Computed values

monoclinic In6S7(001) contacted by cubic TiW(111) [bcc (111)] by r2SCAN+rVV10 with HSE06 band edges (remark: this method failed a lab check: a barrier's change between two metals on one substrate) => Schottky barrier Φn 0.0112 eV, Schottky barrier Φp 0.694 eV
CaSn3 in contact with ZnO(0001) by r2SCAN with HSE06 band edges (remark: this method failed its lab check) => Schottky barrier Φn -0.15 eV, Schottky barrier Φp 2.65 eV
monoclinic Ba2ZnO3(001) contacted by orthorhombic NbB(001) by r2SCAN+rVV10 with HSE06 band edges (remark: this method failed a lab check: a barrier's change between two metals on one substrate) => Schottky barrier Φn 1.17 eV, Schottky barrier Φp 3.30 eV
rhombohedral NdAlO3(10-11) contacted by MAX-phase Ti2AlN(0001) by r2SCAN+rVV10 with HSE06 band edges (remark: this method failed a lab check: a barrier's change between two metals on one substrate; 4f levels left out) => Schottky barrier Φn 1.63 eV, Schottky barrier Φp 4.04 eV
tetragonal Cs2HgO2(001) contacted by cubic HfN(100) by r2SCAN+rVV10 with HSE06 band edges (remark: this method failed a lab check: a barrier's change between two metals on one substrate) => Schottky barrier Φn 2.72 eV, Schottky barrier Φp 0.685 eV
Ag(111) on SrF2(111) (fluorite structure) by r2SCAN+rVV10 with HSE06 band edges => Schottky barrier Φn 3.48 eV
Sc3Si5(11-20)/Si(001) interface with Al substituted for Si, sheet concentration of 1.12×10¹⁴ atoms/cm² by DFT (r2SCAN) (remark: a nearly equal site gives another shift; an idealized interface; this method failed its lab check) => electron barrier height 0.19 eV, φB,p 0.58 eV
Ag in contact with Si(111) by r2SCAN with HSE06 band edges => Schottky barrier Φn 0.670 eV, Schottky barrier Φp 0.449 eV [expt.: Ag on Si: Schottky barrier for electrons 0.78 eV (298 K, n-type, zero bias), Schottky barrier for holes 0.54 eV (300 K, typical value, clean interface, zero field)]
Si in place of Ge at the interface of NiGe(101) on Ge(111), 1.79×10¹⁴ per cm² by DFT (r2SCAN) (remark: an idealized interface; this method failed its lab check) => electron barrier height 0.25 eV, φB,p 0.11 eV
α-GaGeTe(0001) contacted by CsCl-type HoHg(110) by r2SCAN+rVV10 with HSE06 band edges (remark: this method failed a lab check: a barrier's change between two metals on one substrate; 4f levels left out) => Schottky barrier Φn 0.20 eV, Schottky barrier Φp 0.61 eV
monolayer WSi2N4/TiS2 by r2SCAN+rVV10 with HSE06 band edges (remark: this method failed a lab check: a barrier's change between two contacts, against spectra) => Schottky barrier Φn 2.347 eV, Schottky barrier Φp 0.347 eV
Rh(001) on ZrO2(210) (polar orthorhombic hafnia structure) by r2SCAN+rVV10 with HSE06 band edges => Schottky barrier Φn 2.29 eV